We ran HISS on ScTlS2 (space group R-3m) and found that its unit cell volume (hexagonal axes, 12 atoms) is 278.4 Å³.

We ran r2SCAN on trigonal Sc(SH)S (space group P3m1) and found that its unit cell volume (4 atoms) is 75.76 Å³.

When Tl3Hf4Zr2N4 (space group P-6m2) is calculated with r2SCAN, the unit cell volume is 211.2 Å³ and the number of formula units Z is 1.

We ran r2SCAN on orthorhombic Y2Ta3NbGe4 (space group C222) and found that its unit cell volume is 388.4 Å³ and its number of formula units Z is 2.

When tetragonal Sr2YNiPO3 (space group P4/nmm) is calculated with r2SCAN, the unit cell volume is 272.0 Å³ and the number of formula units Z is 2.

We ran PET-OMAD-S (machine-learned potential) on orthorhombic HgGa2S4 (space group Ama2) and found that its unit cell volume is 625.9 Å³ and its number of formula units Z is 4.

When monoclinic HfTiSe2Te2 (space group Pm) is calculated with optB88-vdW, the unit cell volume is 162.9 Å³ and the number of atoms in the cell is 6.

When orthorhombic SnBr2 (space group C2221) is calculated with r²SCAN+rVV10, the unit cell volume (Z = 8) is 808.3 Å³.